First-principles data

r2SCAN+rVV10 gives Bi2O2Se in No. 15 a layer ionisation energy of 4.62 eV, a layer electron affinity of 2.58 eV, a layer thickness between outermost nuclei of 2.15 Å, a layer spacing in the crystal of 4.16 Å and a shortest contact between layers of 2.77 Å.
r2SCAN+rVV10 predicts that Bi2O3 in No. 60 has a layer ionisation energy of 4.92 eV, a layer electron affinity of 1.45 eV, a layer thickness between outermost nuclei of 2.11 Å, a layer spacing in the crystal of 5.00 Å and a shortest contact between layers of 3.15 Å.